Computed values

| compound | space group | functional | product of resistivity and electron mean free path along the least favourable axis [×10⁻¹⁶ Ω m²] | degree of transport spin polarisation [%] |
|---|---|---|---|---|
| Ce4PaO10 | I4/mmm | r2SCAN | 471 | 100 |